Simulation summary

1. Pb₃SnSeTe₂S in Pmm2, no. 25, (001) biaxial strain, ε = -0.8%: HSE06 mean biaxial stress (tension positive) -0.753 GPa
2. SnPbSeTe in P4/nmm, no. 129, (001) biaxial strain, ε = -1.5%: rev-vdW-DF2 mean biaxial stress (tension positive) -2.164 GPa
3. Ta2Co2Al in P4/mbm, +3% biaxial strain in the (001) plane: LDA mean biaxial stress (tension positive) 7.770 GPa
4. RuAl₃ in P6₃/mmc, no. 194, (112̄0) biaxial strain, ε = +2%: r2SCAN mean biaxial stress (tension positive) 5.265 GPa
5. KHI₂ in I4/mcm, no. 140, (001) biaxial strain, ε = +1.5%: vdW-DF3-opt1 mean biaxial stress (tension positive) 0.486 GPa